Simulation summary

crystal  space group  system  functional  remark  total spin moment per cell [μ_B]  largest on-site spin moment [μ_B]
B20 CoSi  P213  Ti substituting for Co, 1 in 16  r2SCAN  doubtful: the moment doesn't fit the electron count, so bands are partly filled on this k-mesh  3.445  0.723
Cr1 F6 Li2  #136  neutral missing lithium atom (VLi), 36-atom simulation cell  r2SCAN  -  7  1.927